When ordered Hf3Co2Si1.5Ge1.5 (Amm2) is calculated with rVV10 (remark: doubtful: it includes the strain energy of another functional's geometry), the energy of mixing ΔE_mix (reference states: Hf3Co2Si3 and Hf3Co2Ge3, both in space group Cmcm) is 8.939 meV atom⁻¹.